[r2SCAN meta-GGA] Sc6MoO12 (#148): average linear coefficient of thermal expansion (CTE) at 1000 K = 9.8 ppm/K, average linear coefficient of thermal expansion (CTE) at 1300 K = 9.9 ppm/K
[r2SCAN meta-GGA] BiNiSe (#198): average linear coefficient of thermal expansion (CTE) at 1000 K = 13.2 ppm/K, average linear coefficient of thermal expansion (CTE) at 1300 K = 13.3 ppm/K
[r2SCAN meta-GGA] CaIr2Ge2 (#139): average linear coefficient of thermal expansion (CTE) at 1000 K = 9.9 ppm/K
[r2SCAN meta-GGA] B1 ZrN: average linear coefficient of thermal expansion (CTE) at 100 K = 2.7 ppm/K, average linear coefficient of thermal expansion (CTE) at 200 K = 5.4 ppm/K, average linear coefficient of thermal expansion (CTE) at room temperature = 6.7 ppm/K, average linear coefficient of thermal expansion (CTE) at 400 K = 7.4 ppm/K, average linear coefficient of thermal expansion (CTE) at 500 K = 7.7 ppm/K, average linear coefficient of thermal expansion (CTE) at 700 K = 8.1 ppm/K; vs lab value: linear thermal expansion coefficient 7.2 10⁻⁶/K (mean)
[r2SCAN meta-GGA] L12-ordered Mn3Ir: average linear coefficient of thermal expansion (CTE) at 100 K = 7.0 ppm/K, average linear coefficient of thermal expansion (CTE) at 200 K = 10.2 ppm/K, average linear coefficient of thermal expansion (CTE) at room temperature = 11.1 ppm/K, average linear coefficient of thermal expansion (CTE) at 400 K = 11.4 ppm/K, average linear coefficient of thermal expansion (CTE) at 500 K = 11.6 ppm/K, average linear coefficient of thermal expansion (CTE) at 700 K = 11.7 ppm/K
[r2SCAN+U] MgTi2O4 (#88): average linear coefficient of thermal expansion (CTE) at 100 K = 0.6 ppm/K, average linear coefficient of thermal expansion (CTE) at 200 K = 3.5 ppm/K, average linear coefficient of thermal expansion (CTE) at room temperature = 5.3 ppm/K, average linear coefficient of thermal expansion (CTE) at 400 K = 6.2 ppm/K, average linear coefficient of thermal expansion (CTE) at 500 K = 6.7 ppm/K, average linear coefficient of thermal expansion (CTE) at 700 K = 7.2 ppm/K
[r2SCAN+U] Ni2GeO4 (Fd-3m): average linear coefficient of thermal expansion (CTE) at 1000 K = 8.1 ppm/K, average linear coefficient of thermal expansion (CTE) at 1300 K = 8.2 ppm/K
[r2SCAN meta-GGA] CaCdGe (#189): average linear coefficient of thermal expansion (CTE) at 1000 K = 18.6 ppm/K
[r2SCAN meta-GGA] CaAl2O(BO3)2 (#167): average linear coefficient of thermal expansion (CTE) at 1000 K = 2.0 ppm/K, average linear coefficient of thermal expansion (CTE) at 1300 K = 2.2 ppm/K
[r2SCAN meta-GGA] ZrS (#129): average linear coefficient of thermal expansion (CTE) at 100 K = 7.9 ppm/K, average linear coefficient of thermal expansion (CTE) at 200 K = 11.2 ppm/K, average linear coefficient of thermal expansion (CTE) at room temperature = 12.2 ppm/K, average linear coefficient of thermal expansion (CTE) at 400 K = 12.6 ppm/K, average linear coefficient of thermal expansion (CTE) at 500 K = 12.8 ppm/K, average linear coefficient of thermal expansion (CTE) at 700 K = 13.1 ppm/K
[r2SCAN+rVV10] La3Te4 (#220): average linear coefficient of thermal expansion (CTE) at 1000 K = 16.7 ppm/K
[r2SCAN meta-GGA] AlTaO4 (Pbcn): average linear coefficient of thermal expansion (CTE) at 1000 K = 6.6 ppm/K, average linear coefficient of thermal expansion (CTE) at 1300 K = 6.7 ppm/K
[r2SCAN+U] NiTi2O5 (#63): average linear coefficient of thermal expansion (CTE) at 1300 K = 8.9 ppm/K
[r2SCAN meta-GGA] LaPt2B (#180): average linear coefficient of thermal expansion (CTE) at 100 K = 7.5 ppm/K, average linear coefficient of thermal expansion (CTE) at 200 K = 8.9 ppm/K, average linear coefficient of thermal expansion (CTE) at room temperature = 9.4 ppm/K, average linear coefficient of thermal expansion (CTE) at 400 K = 9.7 ppm/K, average linear coefficient of thermal expansion (CTE) at 500 K = 9.8 ppm/K, average linear coefficient of thermal expansion (CTE) at 700 K = 10.0 ppm/K
[r2SCAN meta-GGA] Ti3SiC2 (P63/mmc): average linear coefficient of thermal expansion (CTE) at 1000 K = 9.0 ppm/K, average linear coefficient of thermal expansion (CTE) at 1300 K = 9.1 ppm/K
[r2SCAN meta-GGA] CoNiSi4 (#123): average linear coefficient of thermal expansion (CTE) at 1000 K = 9.9 ppm/K, average linear coefficient of thermal expansion (CTE) at 1300 K = 10.0 ppm/K